formula & symmetry & system & functional & remark & result \\
\hline
lanthanum rhodium hydride LaRhH6 & R-3m & - & r2SCAN & - & volume 9.2 Å³ per atom \\
Z-phase NbCrN (101) surface & - & slab thickness = 5.5 Å & HISS & - & calculated band gap 0.00 eV \\
Cu3AsO4 & P-43m & electrons & r2SCAN+SOC & The undoped crystal's own electrons and holes change the coefficient by 10 μV/K or more up to 10²¹ per cm³ at 300 K, up to 10²¹ at 600 K and up to 10²¹ at 900 K, and the second set's often at heavier doping and lower temperature too. Those values, of which some even have their sign reversed, hang on the overlap, and on giving electrons and holes the same relaxation time. r2SCAN can close a real gap. HSE06 gives these bands a gap of 0.36 eV & Seebeck coefficient at 300 K (doping 1e+18 per cm³) 7 μV/K; Seebeck coefficient at 300 K (doping 1e+19 per cm³) 7 μV/K; Seebeck coefficient at 300 K (doping 1e+20 per cm³) 6 μV/K; Seebeck coefficient at 300 K (doping 1e+21 per cm³) -10 μV/K \\
Sr2PdAuGa4 intermetallic & Amm2 & - & r2SCAN & - & field gradient Vzz (Pd) 4.48 ×10²¹ V/m²; field gradient's asymmetry (Pd) 0.63; quadrupole coupling size (Pd) 71.5 MHz; highest NQR line (Pd) 20.1 MHz \\
potassium copper thorium sulfide K3Cu3Th2S7 & Cmcm & - & r2SCAN & - & energy above hull 0.0 meV/atom; cohesive energy 4.65 eV/atom; density 4.66 g/cm³; formation energy with spin-orbit coupling -1.533 eV/atom \\
Ba2Ag15Sn2 intermetallic & R-3m & - & r2SCAN & - & width of hyperbolic range 0.00 eV; mean interband ε2 from 800 to 2500 nm 54 \\
iron indium oxide Fe2InO4 & C2/m & - & r2SCAN+U & - & elastic constant (C44) 65.7 GPa; elastic constant (C55) 63.3 GPa; elastic constant (C66) 48.1 GPa; elastic constant (C15) 15.3 GPa; elastic constant (C25) -5.0 GPa; elastic constant (C35) -2.0 GPa \\
amorphous Ge-Te-In (30 at.% Te and 20 at.% In, balance Ge) & - & - & r2SCAN+rVV10 & a learned potential made the glass & harmonic heat capacity (100 K) 0.190 J/(g K); harmonic heat capacity (150 K) 0.221 J/(g K); harmonic heat capacity (200 K) 0.234 J/(g K); harmonic heat capacity (250 K) 0.242 J/(g K); harmonic heat capacity (300 K) 0.246 J/(g K); harmonic heat capacity (400 K) 0.250 J/(g K) \\
GeTi3O8 & P2/m & H substituting for O (site 1 of 4), 6.25% H & r2SCAN & - & lattice constant a 4.582 Å; lattice constant b 2.929 Å; lattice constant c 9.163 Å; mean distance from the doped site to its 3 nearest neighbours 2.069 Å; change in volume per atom 0.578 % \\
Ca10Sb4O3 & I4/mmm & - & r2SCAN & - & absorption of a small sphere in water (400 to 700 nm) 4.2 μm²/μm³; absorption of a small sphere in water (700 to 1350 nm) 14 μm²/μm³ \\
lanthanum scandium technetium oxide LaScTcO6 & C2 & - & r2SCAN & - & effective density of valence states at 300 K 8e+20 per cm³; distance to the next valence band of its spin 0.03 eV; distance to the valence top of the other spin 1.57 eV \\
TiCoBi & F-43m & - & r2SCAN & - & largest longitudinal e 1.98 C/m²; largest longitudinal d 19.7 pC/N; largest shear d 34.1 pC/N; size of hydrostatic d 0.0 pC/N; largest longitudinal g 57.5 mV m/N; largest thickness coupling k2 6.4 % \\
Na4MgGe2Se6 & C2 & 300 K & r2SCAN & - & frequency below which heat is carried in 100 nm grains (50%) 42 cm-1; frequency below which heat is carried in 100 nm grains (90%) 90 cm-1 \\
Cu2SiS3 & Cmc21 & N on S's site, site 4a at 0 0.34 0.84, in the growth that favours it most & r2SCAN with HSE06 band edges & - & formation energy with Fermi level at valence band top (charge 0) 2.23 eV; formation energy with Fermi level at valence band top (charge -1) 2.35 eV \\
amorphous Hf0.53Ti0.47O2 & - & - & r2SCAN+rVV10 & a learned potential made the glass; this method failed its lab check; its conductivities tend to be low & Allen-Feldman thermal conductivity (100 K) 0.402 W/(m K); Allen-Feldman thermal conductivity (150 K) 0.585 W/(m K); Allen-Feldman thermal conductivity (200 K) 0.728 W/(m K); Allen-Feldman thermal conductivity (250 K) 0.834 W/(m K); Allen-Feldman thermal conductivity (400 K) 1.01 W/(m K); Allen-Feldman thermal conductivity (500 K) 1.06 W/(m K) \\
C9H15NO7 & Cc & - & r2SCAN+rVV10 & - & hole mass (at 17° from the normal to the ab plane) 4.4 m_e; hole mass (along b) 7.7 m_e; hole mass (at 17° from a) 21 m_e \\